Simulation summary

formula; space group; method; colour CIELAB (L*); colour CIELAB (a*); colour CIELAB (b*); colour CIELAB (C*)
Ba2In6Sn3; P-62m; r²SCAN; 84; 0.00; -2; 2
BaBiP2Pd4; P4/mmm; r²SCAN; 77; 8; 12; 14
HfVCr; Imma; r²SCAN; 82; 2; 5; 5
Au8Sn3Sr3; Pnnm; r²SCAN; 82; 0.00; 5; 5
GeInY2; P21/m; r²SCAN; 71; -1; -3; 3
As2C2Nb3Ti; P3m1; r²SCAN; 77; 2; 3; 4
CuMg2Ni3; R-3m; r²SCAN; 83; -2; 13; 13
KNi2S2; I4/mmm; r²SCAN; 61; -2; -12; 12
GeNiYb; Pnma; r²SCAN; 75; 0.00; 6; 6
InMg2Pt9; P4/mmm; r²SCAN; 86; -6; 3; 7
Au2La3Mg3Pt; P-62m; r²SCAN; 82; -1; 7; 7
MnRh3; Pm-3m; r²SCAN; 88; 2; 3; 4
Mg6GaSn5; P2/m; r²SCAN; 88; -1; 0.00; 2
B4MoV2; Immm; r²SCAN; 78; 0.00; 3; 3
AlGe4Y4; C2/m; r²SCAN; 76; -3; 3; 5
Zr4AuInN2; P-6m2; r²SCAN; 77; 6; 2; 7